With DFT-LDA, we obtain for the (100) face of tetragonal SrIn₈ (space group I4/mmm) (9.8 Å thick layer) a calculated energy band gap of 0.00 eV. With LAK, we obtain for rhombohedral CaZrO₃ (space group R3̄c) (at the lattice parameters of SrZrO₃) a calculated energy band gap of 4.36 eV.